Calculated properties

r2SCAN meta-GGA gives the (010) surface of CdZn2Se3 (space group Cc) (remark: on (010), next to Cd and Se) a r²SCAN barrier height ΔE‡ for dissociating adsorbed H2 of 1.19 eV, an E_a(H2(g) dissociative adsorption, r2SCAN) of 1.125 eV, a dissociative chemisorption energy of H2 with fragments on neighbouring sites at the r²SCAN level of 1.02 eV and an E_TS(H2 dissociation, r²SCAN) of 1.13 eV.